Simulation summary

At the r²SCAN, quasi-harmonic to first order, at constant pressure, with the electrons' part, if any level, Hf2PbC (space group P63/mmc) shows a r2SCAN isobaric heat capacity at 300 K of 88.8 J/(mol K).
At the r²SCAN+rVV10, quasi-harmonic to first order, at constant pressure, with the electrons' part, if any level, nickel disulfide (NiS2) (space group P-3m1) shows a r2SCAN isobaric heat capacity at 300 K of 66.3 J/(mol K). As measured, NiS2 (Pa-3) has a heat capacity of 70.6 J/(mol K) (298 K).